compound; space group; theory; result; observed
RhBi3; No. 62; r²SCAN; "ρ_calc 10.92 g cm⁻³; formation energy with respect to competing phases 54 meV per atom; energy of cohesion 3.19 eV/atom; DOS at the Fermi level 0.53 per eV per atom"; density = 11.34 g/cm³ (powder, 293 K, annealed at 250 C, immersion in CCl4)
(C4H4N2)(C2I2); No. 12; r2SCAN+D4; "ρ_calc 2.68 g cm⁻³; formation energy with respect to competing phases 529 meV per atom"; -
WSeBr; No. 216; r²SCAN; "ρ_calc 8.48 g cm⁻³; formation energy with respect to competing phases 81 meV per atom; energy of cohesion 4.46 eV/atom"; -
ordered GaAs0.75P0.25; No. 215; GGA-PBEsol; "ρ_calc 5.045 g cm⁻³; mean NN distance 2.404 Å; lattice parameter a 5.604 Å; mean nearest-neighbour (NN) distance of arsenic for a coordination number of 4 2.442 Å; mean nearest-neighbour (NN) distance of phosphorus for a coordination number of 4 2.381 Å"; -